According to r2SCAN, GdPd$_{3}$As$_{2}$ (No. 12) has a Gd-5d N(E$_{F}$) per eV per Gd atom of 0.45, a Gd-4f N(E$_{F}$) per eV per Gd atom of 0.058, a Pd-4d N(E$_{F}$) per eV per Pd atom of 0.34, an As-4s N(E$_{F}$) per eV per As atom of 0.030 and an As-4p N(E$_{F}$) per eV per As atom of 0.41.
According to r2SCAN+rVV10, Cu2Sb2S5 (C2/m) has a Cu-3d N(E$_{F}$) per eV per Cu atom of 0.68, a Sb-5s N(E$_{F}$) per eV per Sb atom of 0.097, a Sb-5p N(E$_{F}$) per eV per Sb atom of 0.11 and a S-3p N(E$_{F}$) per eV per S atom of 0.61.
According to r2SCAN, Sc3CuAl3Si2 (P-62m) has a Sc-3d N(E$_{F}$) per eV per Sc atom of 0.72, a Cu-3d N(E$_{F}$) per eV per Cu atom of 0.16, an Al-3p N(E$_{F}$) per eV per Al atom of 0.22 and a Si-3p N(E$_{F}$) per eV per Si atom of 0.24.
According to r2SCAN, Li17Ag3Sn6 (P31m) has an Ag-4d N(E$_{F}$) per eV per Ag atom of 0.055, a Sn-5s N(E$_{F}$) per eV per Sn atom of 0.017 and a Sn-5p N(E$_{F}$) per eV per Sn atom of 0.91.
At the r2SCAN level, LaMg2Ag (Cmcm) shows a La-5d N(E$_{F}$) per eV per La atom of 1.31, a La-4f N(E$_{F}$) per eV per La atom of 0.11 and an Ag-4d N(E$_{F}$) per eV per Ag atom of 0.028.
At the r2SCAN level, CaLaRhAu (No. 38) shows a Ca-3d N(E$_{F}$) per eV per Ca atom of 0.34, a La-5d N(E$_{F}$) per eV per La atom of 0.69, a La-4f N(E$_{F}$) per eV per La atom of 0.074, a Rh-4d N(E$_{F}$) per eV per Rh atom of 0.24 and an Au-5d N(E$_{F}$) per eV per Au atom of 0.040.
At the r2SCAN level, ThVB$_{4}$ (No. 65) shows a Th-6d N(E$_{F}$) per eV per Th atom of 0.12, a Th-5f N(E$_{F}$) per eV per Th atom of 0.066, a V-3d N(E$_{F}$) per eV per V atom of 0.24 and a B-2p N(E$_{F}$) per eV per B atom of 0.022.
According to r2SCAN+rVV10, TlPdNpTe3 (P21/m) has a Tl-6s N(E$_{F}$) per eV per Tl atom of 0.041, a Tl-6p N(E$_{F}$) per eV per Tl atom of 0.049, a Pd-4d N(E$_{F}$) per eV per Pd atom of 0.55, a Np-6d N(E$_{F}$) per eV per Np atom of 0.17, a Np-5f N(E$_{F}$) per eV per Np atom of 0.41 and a Te-5s N(E$_{F}$) per eV per Te atom of 0.007.
At the r2SCAN level, Pt$_{2}$GaGe (No. 11) shows a Pt-5d N(E$_{F}$) per eV per Pt atom of 0.14, a Ga-4s N(E$_{F}$) per eV per Ga atom of 0.026, a Ga-4p N(E$_{F}$) per eV per Ga atom of 0.15, a Ge-4s N(E$_{F}$) per eV per Ge atom of 0.050 and a Ge-4p N(E$_{F}$) per eV per Ge atom of 0.17.
At the r2SCAN level, Ti$_{5}$Bi (No. 65) shows a Ti-3d N(E$_{F}$) per eV per Ti atom of 0.91, a Bi-6s N(E$_{F}$) per eV per Bi atom of 0.016 and a Bi-6p N(E$_{F}$) per eV per Bi atom of 0.099.
At the r2SCAN+rVV10 level, GaBi (No. 12) shows a Ga-4s N(E$_{F}$) per eV per Ga atom of 0.099, a Ga-4p N(E$_{F}$) per eV per Ga atom of 0.21, a Bi-6s N(E$_{F}$) per eV per Bi atom of 0.038 and a Bi-6p N(E$_{F}$) per eV per Bi atom of 0.42.
At the r2SCAN+rVV10 level, La$_{2}$GeSe (No. 59) shows a La-5d N(E$_{F}$) per eV per La atom of 0.12, a La-4f N(E$_{F}$) per eV per La atom of 0.027, a Ge-4s N(E$_{F}$) per eV per Ge atom of 0.001, a Ge-4p N(E$_{F}$) per eV per Ge atom of 0.25 and a Se-4p N(E$_{F}$) per eV per Se atom of 0.025.
At the r2SCAN level, Ba6RhAu2O (P21/c) shows a Ba-5d N(E$_{F}$) per eV per Ba atom of 0.70, a Rh-4d N(E$_{F}$) per eV per Rh atom of 0.16, an Au-5d N(E$_{F}$) per eV per Au atom of 0.034 and an O-2p N(E$_{F}$) per eV per O atom of 0.055.
At the r2SCAN level, Y$_{3}$IrGa$_{5}$ (No. 189) shows an Y-4d N(E$_{F}$) per eV per Y atom of 0.35, an Ir-5d N(E$_{F}$) per eV per Ir atom of 0.26, a Ga-4s N(E$_{F}$) per eV per Ga atom of 0.019 and a Ga-4p N(E$_{F}$) per eV per Ga atom of 0.21.
At the r2SCAN level, Hf$_{2}$TiNi$_{2}$Rh$_{2}$As$_{4}$ (No. 6) shows a Hf-5d N(E$_{F}$) per eV per Hf atom of 0.62, a Ti-3d N(E$_{F}$) per eV per Ti atom of 1.02, a Ni-3d N(E$_{F}$) per eV per Ni atom of 0.56, a Rh-4d N(E$_{F}$) per eV per Rh atom of 0.82, an As-4s N(E$_{F}$) per eV per As atom of 0.018 and an As-4p N(E$_{F}$) per eV per As atom of 0.28.
At the r2SCAN level, LaY$_{3}$Al$_{2}$ (No. 26) shows a La-5d N(E$_{F}$) per eV per La atom of 1.29, a La-4f N(E$_{F}$) per eV per La atom of 0.12, an Y-4d N(E$_{F}$) per eV per Y atom of 0.84 and an Al-3p N(E$_{F}$) per eV per Al atom of 0.36.